With LDA, we obtain for Cs3HI2 (space group #123) a cell volume (Z = 1) of 300.0 Å³.
Calculations on Ag3Li4Sb2 (space group #156) with r2SCAN yield a cell volume (27 atoms) of 487.6 Å³.
Calculations on InYN2 (space group #166) with PET-MAD-S 1.6 (machine-learned potential) yield a cell volume (hexagonal axes) of 161.9 Å³ and a number of atoms in the cell of 12.
Calculations on Cd2SSe (space group #166) with vdW-DF yield a cell volume (hexagonal axes) of 279.4 Å³ and a number of formula units Z of 3.
Calculations on PtLa2BaO5 (space group #127) with r2SCAN yield a cell volume of 283.7 Å³, a number of formula units Z of 2 and a volume per atom of 15.76 Å³.
Calculations on Mn4LaCaAs4 (space group #123) with r2SCAN yield a cell volume of 201.1 Å³, a number of formula units Z of 1 and a volume per atom of 20.11 Å³.
With MS2, we obtain for phosphoric acid (H3PO4) (space group #14) a cell volume (Z = 4) of 340.5 Å³ and a volume per atom of 10.64 Å³.
With PBE, we obtain for AlBiAsSb (space group #160) a cell volume (hexagonal axes) of 321.5 Å³ and a number of formula units Z of 3.
With r2SCAN, we obtain for Ga3Zn2Sc2 (space group #63) a cell volume of 489.2 Å³ and a number of atoms in the cell of 28.
With r2SCAN, we obtain for Pr7P5Te (space group Cmcm) a cell volume (52 atoms) of 1480 Å³.
With PBE, we obtain for PdCs2C2 (space group #164) a cell volume (5 atoms) of 151.4 Å³ and a volume per atom of 30.28 Å³.
With SevenNet-l3i5 (machine-learned potential), we obtain for MoW2O9 (space group #65) a cell volume of 375.2 Å³, a number of atoms in the cell of 24 and a volume per atom of 15.63 Å³.
With HSEsol, we obtain for Al6MgSi4C9 (space group #14) a cell volume (Z = 4) of 863.2 Å³ and a volume per atom of 10.79 Å³.
With PET-MAD-S 1.6 (machine-learned potential), we obtain for CdBe2SSe2 (space group #36) a cell volume (24 atoms) of 463.8 Å³.
Calculations on diyttrium carbide electride (space group #166) with vdW-DF2 yield a cell volume (hexagonal axes) of 214.8 Å³ and a number of formula units Z of 3.
With r2SCAN, we obtain for Sn3SiGe8 (space group #157) a cell volume (12 atoms) of 306.0 Å³.
With PBEsol, we obtain for Mg6CdHgF16 (space group C2/m) a cell volume of 580.7 Å³ and a number of atoms in the cell of 48.
With r2SCAN+rVV10, we obtain for CmBr2Cl (space group #6) a cell volume (8 atoms) of 220.6 Å³.
Calculations on PtRh2Zn (space group #139) with r2SCAN+SOC yield a cell volume (Z = 2) of 112.0 Å³.
Calculations on potassium metaborate (KBO2) (space group #167) with rev-vdW-DF2 yield a cell volume (hexagonal axes) of 1016 Å³, a number of formula units Z of 18 and a volume per atom of 14.11 Å³.
With PBE+D3(BJ), we obtain for Pb4Au (space group #68) a cell volume (20 atoms) of 580.0 Å³.
Calculations on Ga2Ti2La (space group #139) with HSE06 (remark: doubtful) yield a cell volume of 214.7 Å³, a number of formula units Z of 2 and a volume per atom of 21.47 Å³.
With MACE-MPA-0 (machine-learned potential), we obtain for In2ZnIr (space group #194) a cell volume (8 atoms) of 150.5 Å³.
With HISS+SOC, we obtain for Sn4SrSe5 (space group #71) a cell volume (Z = 2) of 559.2 Å³.
Calculations on PdPtZrMg (space group #216) with PBEsol yield a cell volume (16 atoms) of 271.0 Å³.
Calculations on NiNbSi2 (space group #119) with PBEsol yield a cell volume of 106.3 Å³, a number of atoms in the cell of 8 and a volume per atom of 13.29 Å³.
With PBE, we obtain for Co2SrP4 (space group #70) a cell volume of 929.6 Å³ and a number of atoms in the cell of 56.
With Stillinger-Weber (force field), we obtain for Zn3Cd5S4Se4 (space group #8) a cell volume (32 atoms) of 775.9 Å³ and a volume per atom of 24.25 Å³.
Calculations on Bi2MgSr (space group #139) with r2SCAN yield a cell volume (16 atoms) of 515.7 Å³ and a volume per atom of 32.23 Å³.
With PET-MAD-S 1.6+D3(BJ) (machine-learned potential), we obtain for AgLi2NaI4 (space group #121) a cell volume of 556.2 Å³ and a number of formula units Z of 2.
With r2SCAN+U, we obtain for CrGd2SbO7 (space group #74) a cell volume (44 atoms) of 542.5 Å³.
Calculations on Sn2HgCu2O4 (space group #6) with r2SCAN+rVV10 yield a cell volume (Z = 8) of 965.5 Å³.